I41md NbAs(001) on I41/a AgTcO4(001) by r²SCAN+rVV10 with HSE06 band edges (remark: this method failed a lab check: a barrier's change between two metals on one substrate) → hole barrier 2.44 eV
AgF6Sr2 (Cmce) by DFT-r2SCAN → rms displacement at 298 K (Ag, a) 0.081 Å, rms displacement at 298 K (Ag, b) 0.105 Å, rms displacement at 298 K (Ag, c) 0.105 Å, rms displacement at 298 K (Sr, a) 0.089 Å, rms displacement at 298 K (Sr, b) 0.086 Å, rms displacement at 298 K (Sr, c) 0.086 Å
InGeTe3 (R-3) by r²SCAN+rVV10 → bulk modulus 27 GPa
La2InGe (Fm-3m) by SevenNet-0 (machine-learned potential) → lowest optical phonon at the zone centre (negative if imaginary) 46.24 cm⁻¹
ordered ZrTe2.5S0.5 (Pm) by DFT (LDA) → computed band gap 0.0 eV
C4HfNbTi2 (P2/m) by DFT-r2SCAN → states at Fermi level with spin-orbit coupling 0.21 per eV per atom, cohesive energy with spin-orbit coupling 7.44 eV/atom
cubic Br6Rb2Te, free holes by HSE06 with spin–orbit coupling → Seebeck coefficient at 600 K (doping 1e+18 per cm³) 731 μV/K, Seebeck coefficient at 600 K (doping 1e+19 per cm³) 532 μV/K, Seebeck coefficient at 600 K (doping 1e+20 per cm³) 333 μV/K, Seebeck coefficient at 600 K (doping 1e+21 per cm³) 128 μV/K
CdSe (100) (F-43m)/GdInO3 (10-10) (P6_3cm) by r²SCAN+rVV10 → work of separation 1.07 J/m², shortest distance across 2.17 Å, interface dipole 0.93 eV
BaSrPdO3 (C2/m), electrons by HSE06 with spin–orbit coupling → Seebeck coefficient at 300 K (doping 1e+18 per cm³) -583 μV/K, Seebeck coefficient at 300 K (doping 1e+19 per cm³) -387 μV/K, Seebeck coefficient at 300 K (doping 1e+20 per cm³) -202 μV/K, Seebeck coefficient at 300 K (doping 1e+21 per cm³) -43 μV/K
AuO2Sr (C2/m) by PET-OMAD-S (machine-learned potential) → lowest optical phonon at the zone centre (negative if imaginary) 52.74 cm⁻¹, mean lattice thermal conductivity at 300 K 4.372 W/(m K), mean lattice thermal conductivity at 300 K with a single isotope of each element 4.388 W/(m K)
Li4Sr3Si2N6 (C2/m) by DFT-r2SCAN → electron Frohlich coupling 3.08, electron polaron binding 153 meV, hole Frohlich coupling 3.24, hole polaron binding 156 meV, hole polaron mass 2.2 m_e, mean longitudinal polar phonon 47 meV
ordered Ga0.75Al0.25Sb (P-43m), interstitial gallium (Ga(i)), growth conditions most conducive to defect formation by r²SCAN+rVV10 with HSE06 band edges (remark: further charges may be stable) → formation energy with Fermi level at valence band top (charge +2) 2.07 eV, formation energy with Fermi level at valence band top (charge +1) 1.50 eV, formation energy with Fermi level at valence band top (charge 0) 2.56 eV